Simulation summary

K2TeCl4 [I4/mmm]
functional: HSE06
theoretical least direct gap: 3.09 eV
theoretical band gap with spin-orbit coupling: 2.97 eV
theoretical least direct gap with spin-orbit coupling: 3.11 eV

Cs2CdGe3Se8 [P212121], on the r2SCAN+rVV10 structure
functional: PBEsol-1/2
theoretical band gap: 2.1 eV
measured: band gap 2.49 eV (orthorhombic)

Cd6S5Se [P31m]
functional: mBEEF
electron effective mass: 0.17 electron masses

ferroelectric LiO3Ta, hydrogen interstitial, under the most favorable growth conditions for the defect
functional: r2SCAN with HSE06 band edges
formation energy with Fermi level in mid gap: 0.18 eV